Simulation summary

Nb₂TiBaO₈ (space group C2/m, monoclinic); DFT-r2SCAN; energy above hull 122 meV/atom; cohesive energy 6.58 eV/atom; density 4.16 g/cm³
CaBaTl₂Cl₆ (space group P2₁/c, monoclinic); r2SCAN+rVV10; energy above hull 58 meV/atom; cohesive energy 3.89 eV/atom; density 4.26 g/cm³; formation energy with spin-orbit coupling -2.153 eV/atom